{"compound": "LaPt3Zn2", "space_group": "P6/mmm", "method": "BEEF-vdW", "unit cell volume (Z = 1) [Å³]": 112.7, "volume per atom [Å³]": 18.78}
{"compound": "La2ScPd4Si3", "space_group": "P-4m2", "method": "DFT-r2SCAN", "unit cell volume [Å³]": 192.9, "number of formula units Z": 1}
{"compound": "TiGeO4", "space_group": "Cm, monoclinic", "method": "MACE-MPA-0 (machine-learned potential)", "unit cell volume [Å³]": 282.4, "number of formula units Z": 4}
{"compound": "CaIrP", "space_group": "I41md, tetragonal", "method": "SevenNet-l3i5 (machine-learned potential)", "unit cell volume [Å³]": 235.0, "number of atoms in the cell": 12}
{"compound": "Sc4SSe3Te2", "space_group": "R3m", "method": "r2SCAN+D3(BJ)", "unit cell volume (hexagonal axes) [Å³]": 763.2, "number of atoms in the cell": 30}
{"compound": "ScCrO4", "space_group": "Fddd", "method": "r2SCAN+U", "unit cell volume (Z = 8) [Å³]": 555.8}
{"compound": "BaTeS2", "space_group": "P-421m, tetragonal", "method": "SevenNet-0 (machine-learned potential)", "unit cell volume (Z = 2) [Å³]": 232.7, "volume per atom [Å³]": 29.09}
{"compound": "LiNbN2", "space_group": "Pnma, orthorhombic", "method": "DFT-r2SCAN", "unit cell volume (Z = 4) [Å³]": 188.8}
{"compound": "NaNi2TeO6", "space_group": "C2", "method": "r2SCAN+rVV10", "unit cell volume [Å³]": 252.0, "number of atoms in the cell": 20}
{"compound": "WZ InAs", "method": "DFT-PBE", "unit cell volume (4 atoms) [Å³]": 118.5, "volume per atom [Å³]": 29.63}
{"compound": "NaCaAs", "space_group": "F-43m, cubic", "method": "PET-OMAD-S (machine-learned potential)", "unit cell volume (Z = 4) [Å³]": 325.3}
{"compound": "MnIn2O4", "space_group": "Fd-3m", "method": "DFT-r2SCAN", "unit cell volume [Å³]": 737.5, "number of formula units Z": 8, "volume per atom [Å³]": 13.17}
{"compound": "CuZn2TeI3", "space_group": "Pmm2, orthorhombic", "method": "HSE06+D3", "unit cell volume (Z = 1) [Å³]": 212.7, "volume per atom [Å³]": 30.39}
{"compound": "In3AsP2", "space_group": "Cc", "method": "r2SCAN+rVV10", "unit cell volume [Å³]": 631.7, "number of formula units Z": 4}
{"compound": "MnCo8", "space_group": "I4/mmm, tetragonal", "method": "PET-OMat-S (machine-learned potential)", "unit cell volume (18 atoms) [Å³]": 200.6}
{"compound": "Na4CaCS", "space_group": "P-6m2, hexagonal", "method": "SevenNet-l3i5 (machine-learned potential)", "unit cell volume (Z = 1) [Å³]": 151.2, "volume per atom [Å³]": 21.59}